DFT results

Q: What does MACE-MPA-0 (machine-learned potential) give for MnS2Zn (#8)?
A: The volume of the conventional unit cell is 168.0 Å³ and the number of formula units Z is 2.

Q: What does r2SCAN+U give for BiCoF8 (#65)?
A: The volume of the conventional unit cell (20 atoms) is 270.2 Å³.

Task: estimate the GGA-PBE result for CdSeSnTe (#160).
Answer: volume of the conventional unit cell (hexagonal axes) 338.9 Å³ and number of atoms in the cell 12

Q: What does PET-OMat-S (machine-learned potential) give for Sb3Sc2TeY2 (#65)?
A: The volume of the conventional unit cell (Z = 2) is 445.6 Å³.

Q: What does r²SCAN give for Ga13CN (R3m)?
A: The volume of the conventional unit cell (hexagonal axes, Z = 3) is 862.0 Å³.

Task: estimate the r2SCANh result for huntite-type yttrium gallium borate.
Answer: volume of the conventional unit cell (hexagonal axes) 570.6 Å³, number of formula units Z 3 and volume per atom 9.510 Å³

Q: What does CHGNet 0.3.0 (machine-learned potential) give for AlB2-type MnB2 (P6/mmm) (remark: not the ground state)?
A: The volume of the conventional unit cell is 22.54 Å³, the number of formula units Z is 1 and the volume per atom is 7.513 Å³.

Task: estimate the r2SCAN+U result for CrNiO4Zn (#74).
Answer: volume of the conventional unit cell (Z = 4) 283.9 Å³

Task: estimate the r²SCAN result for BiInSn (#107).
Answer: volume of the conventional unit cell (6 atoms) 171.7 Å³

Task: estimate the r2SCAN+D3(BJ) result for Sn3Se2S4 (Cm).
Answer: volume of the conventional unit cell 867.5 Å³ and number of atoms in the cell 36

Task: estimate the GGA-PBE result for SiTa (#65).
Answer: volume of the conventional unit cell 63.46 Å³, number of atoms in the cell 4 and volume per atom 15.87 Å³

Q: What does GGA-PBEsol give for BaLuO8P2 (#164)?
A: The volume of the conventional unit cell is 186.1 Å³, the number of atoms in the cell is 12 and the volume per atom is 15.51 Å³.

Q: What does r2SCAN+rVV10 give for C12H4N2S2 (#2)?
A: The volume of the conventional unit cell is 479.2 Å³ and the number of formula units Z is 2.

Q: What does HSE give for BaO2Pt (#63)?
A: The volume of the conventional unit cell (Z = 4) is 308.5 Å³.

Q: What does MACE-MPA-0 (machine-learned potential) give for HfN3TiZr (#44)?
A: The volume of the conventional unit cell (12 atoms) is 135.2 Å³ and the volume per atom is 11.27 Å³.

Q: What does HSE give for bismuth trioxide (#199)?
A: The volume of the conventional unit cell (Z = 16) is 1464 Å³.

Task: estimate the GGA-PBEsol result for AgInSnTe4 (#82).
Answer: volume of the conventional unit cell 460.0 Å³ and number of atoms in the cell 14

Q: What does PET-OMat-S (machine-learned potential) give for HLiSn (#11)?
A: The volume of the conventional unit cell is 102.2 Å³ and the number of formula units Z is 2.

Task: estimate the CHGNet 0.3.0 (machine-learned potential) result for GeSi (#8).
Answer: volume of the conventional unit cell 530.0 Å³, number of formula units Z 12 and volume per atom 22.08 Å³

Q: What does PET-MAD-S 1.6 (machine-learned potential) give for Cu2ZnTiS4 (I-42m)?
A: The volume of the conventional unit cell is 301.1 Å³ and the number of atoms in the cell is 16.

Q: What does DFT-LDA give for Al4Ti3W (#12)?
A: The volume of the conventional unit cell (Z = 2) is 240.7 Å³.

Task: estimate the r²SCAN result for Nb2RuZn3 (#194).
Answer: volume of the conventional unit cell 178.9 Å³, number of formula units Z 2 and volume per atom 14.91 Å³

Q: What does r²SCAN give for sodium hydride (#221)?
A: The volume of the conventional unit cell is 25.22 Å³ and the number of formula units Z is 1.

Task: estimate the GFN1-xTB (tight binding) result for As3Ga7P4 (#160).
Answer: volume of the conventional unit cell (hexagonal axes, 42 atoms) 968.9 Å³